First-principles data

Bi1 Cs1 Te3 Zn1 (Cmcm) by r²SCAN+rVV10 shifted to the HSE06 gap -> onset of direct absorption at 10 per μm 1.73 eV, efficiency of an ideal solar cell 0.5 μm thick by direct absorption 23.2 %
O3 Rh1 Sr2 (Immm) by r²SCAN shifted to the HSE06 gap -> onset of direct absorption at 10 per μm 1.71 eV, efficiency of an ideal solar cell 0.5 μm thick by direct absorption 31.7 %
Ag1 Cl6 Cs1 Ru1 (C2) by r²SCAN+rVV10 shifted to the HSE06 gap -> onset of direct absorption at 10 per μm 1.91 eV, efficiency of an ideal solar cell 0.5 μm thick by direct absorption 25.9 %
F6 Ni1 Ti1 (Fm-3m) by r²SCAN+U shifted to the HSE06 gap -> onset of direct absorption at 10 per μm 5.26 eV, direct absorption at 589 nm 0.00 per μm, efficiency of an ideal solar cell 0.5 μm thick by direct absorption 0.0 %
C22H24N2NiO8 (P-1) by r²SCAN+rVV10 shifted to the HSE06 gap -> onset of direct absorption at 10 per μm 3.53 eV, direct absorption at 589 nm 0.00 per μm, efficiency of an ideal solar cell 0.5 μm thick by direct absorption 2.8 %